Computed values

Calculations on tetragonal InK3Br4 (I4/mmm, No. 139) with LDA yield a lowest zone-centre optic mode frequency (negative when imaginary) of 18.09 cm^-1.
With r2SCAN+rVV10, we obtain for monoclinic Mg2Cs2Te3 (C2/m, No. 12) a shear modulus of 10 GPa and a Young modulus of 25 GPa.
With HSE06, we obtain for a tellurium atom occupying an antimony lattice site in triclinic Rb2Sb2Se3S (P1, No. 1) (1a position with (x, y, z) = (0.57, 0.44, 0.99)) a (+1/-1) level relative to the valence band maximum of 1.12 eV and a (+1/-1) level's depth below the conduction band minimum of 1.03 eV.
Calculations on monoclinic GaSc2Si (P21/m, No. 11) with r2SCAN yield a mean Bader atomic volume of scandium of 12.2 Å^3, a mean Bader atomic volume of gallium of 25.0 Å^3 and a mean Bader atomic volume of silicon of 26.7 Å^3.